Computed values

crystal & symmetry & functional & V/N [Å³ per atom] \\
\hline
ZnFe2GeN4 & I212121 & r2SCAN meta-GGA & 11.2 \\
Dy2 O5 Re1 & I4/m & r2SCAN meta-GGA & 13.0 \\